Simulation summary

PET-OMat-S (machine-learned potential) gives HfMoN2 in P-6m2, No. 187 a unit-cell volume (Z = 1) of 43.71 Å³ and a volume per atom of 10.93 Å³. r²SCAN predicts that Ho6Cu16Al7 in Fm-3m, No. 225 has a unit-cell volume of 1817 Å³ and a number of formula units Z of 4.